tetragonal HfZr₄C₄ (I4/m) by r2SCAN → bulk modulus K 191 GPa
K2FePu3O12 (C2/m) by r2SCAN → formation energy -2.34 eV atom⁻¹
monoclinic C₆H₁₂Cl₂MnN₄O₂ (P2₁/c) by r²SCAN+rVV10 → critical temperature for antiferromagnetic order 1.7 K, T_MFA 4.2 K, θ_CW -4.2 K, magnon band width 0.43 meV, maximum magnon velocity 0.30 km/s
monoclinic Na₂CrHf₂Te₆ (C2/m) by r²SCAN+rVV10 → Cr quadrupolar coupling magnitude 17.9 MHz, highest zero-field quadrupole resonance frequency of the Cr nuclei 9.02 MHz, V_zz(Hf) -5.76 ×10²¹ V/m², electric field gradient asymmetry η at the hafnium nucleus 0.53, Hf quadrupolar coupling magnitude 470 MHz, highest zero-field quadrupole resonance frequency of the Hf nuclei 97.8 MHz
monoclinic Ti₄S₃O₃ (C2) by PBEsol → formation energy -2.09 eV atom⁻¹
B2 IrAl, at 600 K by r2SCAN → cubic anharmonic force as a percentage of the harmonic force at classical thermal displacements 19, four-phonon scattering as a percentage of all scattering of heat-carrying phonons 29, percent of lattice heat conduction due to interband phonon tunneling 0.00
triclinic BiRuO₅ (P1) by Meep, on r²SCAN+rVV10 with the gap of HSE06 → wire-grid PER at 365 nm 11.7 dB, TM transmittance of the wire-grid polarizer at 365 nm 70 %
hexagonal Y₂AsSb (P6₃/mmc), (11-20) surface, 4.2 Å film by HSEsol → computed minimum vertical band gap 1.445 eV
triclinic C₁₀H₉ClN₂O₆ (P-1) by r2SCAN → r2SCAN band gap without spin-orbit coupling 2.97 eV
CoAs (Pnma) by r2SCAN → formation energy -0.19 eV atom⁻¹; vs lab value: formation enthalpy -40.6 kJ/mol (298.15 K)
orthorhombic BeHgS₂ (Pna2₁), (100) surface, 6.4 Å film by HSE06 → computed E_g 3.02 eV
tetragonal Cu₂FeSnS₄ (CFTS) (P-42m) by r2SCAN → Pugh's ratio B/G 2.54, compressional wave velocity 5.08 km/s, transverse wave speed c_T 2.58 km/s, average acoustic velocity 2.89 km/s, Debye temperature θ_D 319 K, minimal lattice thermal conductivity (k_min) 0.78 W/m·K